Computed values

Q: What does DFT-r2SCAN give for aluminium phosphate in P-4m2?
A: The unit cell volume (24 atoms) is 250.1 Å³.

Q: What does DFT-r2SCAN give for Cu3BiTe4 in C2/m?
A: The unit cell volume (16 atoms) is 400.3 Å³.

Task: estimate the DFT-r2SCAN result for Sr2Hf3N5 in P21/m.
Answer: unit cell volume 275.4 Å³, number of atoms in the cell 20 and volume per atom 13.77 Å³

Q: What does PET-OMat-S (machine-learned potential) give for low cristobalite (silicon dioxide)?
A: The unit cell volume (12 atoms) is 183.3 Å³.

Q: What does PET-OMAD-S (machine-learned potential) give for SnGeSi4 in P3m1?
A: The unit cell volume is 271.0 Å³ and the number of formula units Z is 2.

Task: estimate the DFT (LDA) result for Ca2HfS4 in I4/mmm.
Answer: unit cell volume (14 atoms) 323.6 Å³

Task: estimate the DFT-r2SCAN result for Zn2SeTe in Pmn21.
Answer: unit cell volume 204.3 Å³, number of formula units Z 2 and volume per atom 25.54 Å³

Q: What does r²SCAN+rVV10 give for CaAl2P2 in P63/mmc?
A: The unit cell volume is 211.9 Å³ and the number of formula units Z is 2.